{"formula": "In2S4Se", "sg": "C2/m, #12", "xc": "r2SCAN+D3(BJ)", "average distance between Se and its 3 nearest neighbours [Å]": 2.577, "average distance between S and its 3 nearest neighbours [Å]": 2.520}